{"compound": "triclinic Ag3InGeO5", "space_group": "P-1", "method": "r2SCAN meta-GGA", "volume of the conventional unit cell (20 atoms) [Å³]": 271.0, "volume per atom [Å³]": 13.55}
{"compound": "trigonal RaCl2", "space_group": "P-3m1", "method": "GGA-PBE", "unit cell volume [Å³]": 137.8, "number of formula units Z": 1}
{"compound": "TaAsO5", "space_group": "P4/nmm", "method": "HSE06 hybrid DFT", "volume of the conventional unit cell (14 atoms) [Å³]": 179.1}
{"compound": "Al", "space_group": "Fm-3m", "method": "DFT-LDA", "cell volume [Å³]": 63.29, "number of atoms in the cell": 4}